Calculated properties

compound & symmetry & system & method & remark & result \\
\hline
hexagonal Ba₃Ta₆Si₄O₂₆ & P6̄2m & - & r²SCAN & - & mh* (ab plane) 23 mₑ; c-axis hole mass mh,c 3.3 mₑ \\
triclinic SrCaV(PO₄)₂ & P1̄ & - & r2SCAN+U & - & modulus of rigidity (G) 40.9 GPa; elastic modulus 105 GPa; Poisson ratio (ν) 0.29; crystallographic density Dx 3.70 g cm⁻³; bulk modulus B 80.2 GPa; Ranganathan–Ostoja-Starzewski anisotropy index 0.39 \\
rhombohedral Na₂Li₂SrP₂ & R3̄m & - & PBEsol & - & bulk modulus K 37 GPa \\
CI3F & Pnma & at 3 GPa & HSE06+D3(BJ) & doubtful & directional harmonic mean hole mass ⟨1/mh*⟩⁻¹ 0.850 mₑ \\
La5IrSb2 & Pnma & - & r2SCAN+rVV10 & - & average net Bader charge per La atom 1.18 e; average net Bader charge per Ir atom -2.35 e; average net Bader charge per Sb atom -1.78 e \\
spinel CuInSnS₄(1 0 1) surface & Imma & - & r²SCAN & - & surface formation energy 0.50 J m⁻² \\
rhombohedral ZnAlAsSe & R3m & Dy_Zn & HSE06 & further charges may be stable; 4f levels left out & charge-state transition level (+/-) referenced to the VBM 2.32 eV; charge-state transition level (+/-) under the CBM 0.10 eV \\
Gd2S3-type Y2O3 & Pnma & holes & HSE06+SOC & - & maximum PF/τ at 300 K 23 ×10¹⁰ W/(m K² s); maximum PF/τ at 600 K 33 ×10¹⁰ W/(m K² s); maximum PF/τ at 900 K 37 ×10¹⁰ W/(m K² s) \\
gamma-MoC & P-6m2 & (21-30) surface & r²SCAN & - & surface formation energy 3.64 J m⁻² \\
rhombohedral Ca₃NiMnO₆(112̄0) surface & R3̄c & terminated by 2 Ca, with 2 O beneath, from the bulk band edges & HSE06 & - & surface ionization potential 4.77 eV \\
orthorhombic C₂H₂ClN₃ & Pca2₁ & - & HSE06 & - & calculated minimum direct band gap 6.07 eV; calculated band gap with SOC 6.00 eV \\
monoclinic Tl₃CeAc₂Te₆ & C2/m & - & r2SCAN+rVV10 & - & onset of opposite-spin states below the top of the valence band 0.05 eV; absolute difference between majority- and minority-spin CBM energies 0.33 eV \\